{"formula": "glassy S62Sb38", "xc": "r²SCAN+rVV10", "remark": "this method failed its lab check; its conductivities tend to be low", "thermal diffusivity at room temperature [mm²/s]": 0.156}